{"compound": "stannite-type Cu2CoSnS4", "method": "PBE0", "formation energy from the elements [eV atom⁻¹]": -0.58}
{"compound": "orthorhombic LuNiSi2", "space_group": "Cmcm, no. 63", "method": "r2SCAN meta-GGA", "incompressibility [GPa]": 138}